First-principles data

At the r2SCAN meta-GGA level, Ni9Ge2S2 (space group I-4m2, tetragonal) shows an electron phonon coupling lambda of 0.33, a three lowest branches share of lambda of 24 %, a superconducting temperature of 0.00 K, a superconducting temperature anisotropic of 0.00 K, a Sommerfeld coefficient with phonon enhancement of 23 mJ/(K² mol of formula units) and a states of both spins at Fermi level of 0.57 per eV per atom.